Computed values

| compound | space group | method | volume of the unit cell [Å³] | number of formula units Z |
|---|---|---|---|---|
| tungsten chromium manganese boride (WCr2MnB4) | Imm2, orthorhombic | DFT (PBE) | 143.0 | 2 |